crystal; symmetry; method; volume per atom [Å^3/atom]
Mg3Ir2ZnSi2; P3m1; r2SCAN meta-GGA; 16.0